At the EAM (force field) level, PdNi7 (P-6m2) shows a Hill-averaged shear modulus G_H of 65.72 GPa, a VRH Young's modulus of 173.3 GPa, an elastic tensor component C11 of 280.6 GPa, an elastic tensor component C12 of 136.8 GPa, an elastic tensor component C13 of 86.35 GPa and an elastic tensor component C33 of 258.5 GPa. According to r2SCAN+rVV10, Cs4 Cu1 Rb1 Sb2 (R-3m) has an energy offset between the first and second valence bands of 0.25 eV. According to SevenNet-0 (machine-learned potential), TlScF6 (R-3) (remark: doubtful: it relaxed to a cell whose proportions differ from the given one's by over 8%) has a Hill-averaged shear modulus G_H of 24.28 GPa, a VRH Young's modulus of 56.92 GPa, an elastic tensor component C11 of 54.70 GPa, an elastic tensor component C12 of 2.89 GPa, an elastic tensor component C13 of 23.88 GPa and an elastic tensor component C33 of 56.28 GPa. According to rVV10, AuPS2 (Pm) (+2% biaxial strain in the (100) plane) has a total energy per atom referenced to zero strain of 6.086 meV/atom and an average of the two in-plane principal stresses (tension taken as positive) of 2.087 GPa. According to DFT (r2SCAN), Ga2 La1 Ni2 (I4/mmm) has a mean atoms-in-molecules (AIM) charge on La of 1.51 e, a mean atoms-in-molecules (AIM) charge on Ni of -0.71 e and a mean atoms-in-molecules (AIM) charge on Ga of -0.05 e. According to DFT (r2SCAN), Co2 Ga1 (I4/mmm) has a bulk modulus B_0 of 161 GPa. At the DFT (PBEsol) level, a thin (110)-oriented layer of Ag4 Ni1 Sc5 (ca. 9 Å thick, in the ordered crystal's own setting, outermost Ag sites occupied by Cu) shows an average nearest-neighbor distance of 2.658 angstrom, a thickness between the outermost atoms of 7.103 angstrom and a first-neighbor distance from a substitutional site to the film's host atoms of 2.620 angstrom. According to DFT (PBEsol), Au3In (Pmmn) (at 3 GPa) has a lowest q = 0 optical phonon frequency ν_opt (minus sign if imaginary) of 48.13 cm⁻¹. Measurements on Fe3 Sn1 (P63/mmc) find a saturation magnetisation of 1.48 T (300 K). According to DFT (r2SCAN), Fe3 Sn1 (Pmmn) has a volume magnetization μ_0M of 1.66 T and a spin polarisation P(E_F) of -32 %. According to DFT (PBEsol), Cd2 Mg1 Se6 Zn3 (Pmm2) has a CBM effective mass of 0.10 m0. According to r2SCAN+rVV10 with HSE06 band edges, Cmcm BaPd(010) on Pnma SrIn2O4(001) (remark: this method failed a lab check: a barrier's change between two metals on one substrate) has an n-type Schottky barrier height of -0.08 eV and a p-type Schottky barrier height of 3.57 eV. At the RPBE level, the Pt6 Sn1 Ti1(0001) surface (R-3m) shows an E_ad of H using RPBE of -0.32 eV, a CO adsorption energy using the revised PBE functional of Hammer, Hansen and Nørskov of -1.23 eV and a RPBE adsorption energy of H relative to that of CO of 0.91 eV. At the r2SCAN+rVV10 level, hexagonal NdGa2(0001) on top of cubic GaSb(111)B, lattice match 4 (remark: this method failed a lab check: work of separation) shows a work of separation W_sep of 2.54 J/m2. According to MACE-MPA-0+D3(BJ) (machine-learned potential), β-Cu2HgI4 (I-42m) (-3% uniaxial strain along [001]) has a lowest q = 0 optical phonon frequency ν_opt (minus sign if imaginary) of 32.64 cm⁻¹. According to DFT (PBEsol), Au3 Mg8 Sn2 (Cmmm) has a V/N of 22 Å3/atom. According to DFT (r2SCAN), the 121Sb Mössbauer spectrum of Sn3SbF9 (Pbcm) has an antimony isomer shift referenced to InSb of -6.40 mm/s, a signed quadrupole coupling constant (QCC) of Sb of 15.18 mm/s, a principal EFG component V_zz at the Sb site of -34.6 ×10²¹ V/m² and a η_Q(Sb) of 0.01.